| compound | space group | system | method | remark | result |
|---|---|---|---|---|---|
| La₂MnO₂Se₂ | Cmc2₁ | - | r2SCAN | - | energy above hull 18 meV/atom; cohesive energy 5.82 eV/atom; density 5.96 g/cm³ |
| monoclinic HfO₂ | - | (Y_Hf–Cuᵢ) defect complex | HSE06 | the host may rearrange around Y_Hf(+1) | binding energy (positive if they attract) (Fermi level at the host's own trapped hole's level) 0.39 eV |
| beta-Hg₂MoO₄ | - | - | r2SCAN+rVV10 | - | field gradient Vzz (Mo) -3.40 ×10²¹ V/m²; field gradient's asymmetry (Mo) 0.84; quadrupole coupling size (Mo) 1.81 MHz; highest NQR line (Mo) 0.491 MHz |
| Ca6HfO8 | Fm-3m | Li on Ca's site, in the growth that favours it most | r2SCAN with HSE06 band edges | further charges may be stable | formation energy with Fermi level in mid gap -0.02 eV |